Simulation summary

Li5AuO4 (C2/m) / G₀W₀@r2SCAN, before the exciton / calculated G0W0 band gap without excitonic effects 4.78 eV